First-principles data

crystal, symmetry, system, theory, remark, result
Cu4PdTi, F-43m, -, r2SCAN meta-GGA, -, titanium electric field gradient (V_zz) 0.00 ×10²¹ V/m²; palladium electric field gradient (V_zz) 0.00 ×10²¹ V/m²; copper electric field gradient (V_zz) -2.73 ×10²¹ V/m²; η of the EFG at Cu 0.00; absolute value of the nuclear quadrupole coupling constant of copper 14.5 MHz; highest NQR transition frequency for Cu 7.27 MHz
AgMn2Ti3, P4/mmm, -, r2SCAN meta-GGA, -, a-axis resistivity at 300 K 30 μΩ cm; resistivity ρ_c at T = 300 K 28 μΩ cm
Pb2Pd3Se2, R-3m, -, r2SCAN meta-GGA, -, formation enthalpy -0.46 eV per atom
Rh2GeP, Pmc2_1, -, r2SCAN meta-GGA, -, germanium electric field gradient (V_zz) -8.43 ×10²¹ V/m²; η of the EFG at Ge 0.73; absolute value of the nuclear quadrupole coupling constant of germanium 40.0 MHz; highest NQR transition frequency for Ge 6.36 MHz; phosphorus electric field gradient (V_zz) 5.24 ×10²¹ V/m²; η of the EFG at P 0.85
Al2GaBAs4, Pmm2, "point defect Ge_Ga, 1 out of 4", OFR2, -, theoretical widest band gap in the vicinity of the Fermi level 0.291 eV; theoretical occupied-unoccupied gap 0.000 eV
ordered AlP0.5As0.5, P-4m2, at a pressure of 2 GPa, DFT (PBEsol), doubtful, ⟨ε_∞⟩ 8.871; n_∞ (orientational average) 2.978
monoclinic ZrO2, -, Sr_Zr-F_i associate, PBE0, Sr_Zr–F_i(0) can rearrange into a lower defect; the host may rearrange around Sr_Zr–F_i(0); Sr_Zr–F_i can rearrange into a lower defect; the host may rearrange around Sr_Zr(0); the host may rearrange around F_i(0); F_i can rearrange into a lower defect, binding energy for (Sr_Zr-F_i)[0] formed from Sr_Zr[0] + F_i[0] (isolated defects minus complex) 1.67 eV
Zr3Y4O12, P-1, -, perturbation theory (r²SCAN), -, ε_inf specified in the AMSET settings 4.2
Mn8BeSiB10O24Te2, P-4, transition: Néel, "r²SCAN+U fit to orders, Monte Carlo", -, T_N (fit to magnetic configurations) 18 K
Y5As3, P6_3/mcm, -, r2SCAN meta-GGA, -, volume per atom 23.9 Å³ per atom
R3c Ag3AsS3(11-20) on F-43m InP(100), -, -, r²SCAN+rVV10, -, interfacial work of separation 1.02 J/m^2; minimum interfacial distance 2.36 Å; interface dipole barrier 0.477 eV
ordered Cd0.75Zn0.25Se, P-4m2, -, PET-MAD-S 1.6 (machine-learned potential), -, "softest optical mode frequency at q = 0 (negative if unstable) 38.83 cm⁻¹; direction-averaged lattice contribution to the thermal conductivity at 300 K 5.666 W/m-K; in-plane (⊥ c) lattice thermal conductivity at 300 K 6.008 W/m-K; κ_L,c(300 K) 4.982 W/m-K; directionally averaged lattice thermal conductivity at 300 K without isotope scattering 5.787 W/m-K"
BiCa2SrN, P4/mmm, 300 K, r²SCAN+rVV10, -, heat-carrier mean free path (median) 8.4 nm; thermal-conductivity-weighted median phonon group velocity 2.3 km/s; median lifetime of the phonons responsible for heat conduction 6.5 ps
NpCr2Rb3Se6, C2/m, -, r²SCAN+rVV10, -, hull distance 44 meV/atom; energy of cohesion 3.88 eV per atom; density 5.54 g/cm^3; formation energy E_f calculated with spin–orbit coupling (SOC) -1.277 eV per atom
(010) K5H3F2 surface, C2/m, slab thickness = 7.7 Å, DFT-LDA, -, surface ionisation energy 3.63 eV
Bi3Yb4, I-43d, -, DFT (PBEsol), -, formation enthalpy -0.87 eV per atom
ScSiSe3, R-3, "temperature: 600, bands: hse06, carriers: electrons, doping: 19", r²SCAN's bands fitted to HSE06's (with spin-orbit coupling), -, SOC-included HSE06 gap of the input bands 2.02 eV
Cs2SrCdCl6, Fm-3m, +1.6% biaxial strain in the (110) plane, r²SCAN+D4, -, theoretical bandgap energy 4.85 eV
W2OsN, P4/nmm, -, "Meep, on r²SCAN", -, extinction ratio of the wire-grid polariser at a wavelength of 365 nm 43.9 dB; wire grid polarizer transmission (365 nm) 62 %
Y7AgS5, Cmcm, -, r2SCAN meta-GGA, -, volume per atom 22.9 Å³ per atom
(101) AuMgCa surface, Pnma, "outermost layer CaAu, subsurface Ca", r2SCAN meta-GGA, -, outward relaxation of surface Ca atoms relative to the slab center -0.01 Å; outward relaxation of surface Au atoms relative to the slab center -0.27 Å
Na3VCO7P, P2_1/m, -, r²SCAN+U, -, ⟨V_Bader⟩(Na) 8.5 Å³; ⟨V_Bader⟩(V) 10.7 Å³; ⟨V_Bader⟩(C) 3.6 Å³; ⟨V_Bader⟩(P) 2.8 Å³; ⟨V_Bader⟩(O) 15.8 Å³
IrAt3, C2/m, Ir-193 Mossbauer data, r²SCAN+rVV10, -, Ir IS vs. Ir metal -1.48 mm/s
Ga2PtPdBa, P4/nmm, -, r2SCAN meta-GGA, -, formation enthalpy -0.81 eV per atom